First-principles data

crystal; space group; case; functional; calculated band gap in the cell [eV]
As1 Ca2 I1; #166; light: 450, lifetime: 1, gap: HSE06, bands: semilocal; HSE06, with r2SCAN's spin-orbit correction; 2.20